Crystal, Symmetry, Functional, Unit-cell volume (16 atoms) [Å³], Volume per atom [Å³]
AgCuIn2S4, I-4, AM05, 365.2, 22.83